Simulation summary

When Al₃W₈C [P422, tetragonal] is calculated with PBEsol, the lowest zone-centre optic mode frequency (negative when imaginary) is 76.08 cm⁻¹. When Sn₄F₄I₃Br [Cm, monoclinic] is calculated with r²SCAN+rVV10, the lowest zone-centre optic mode frequency (negative when imaginary) is -49.39 cm⁻¹.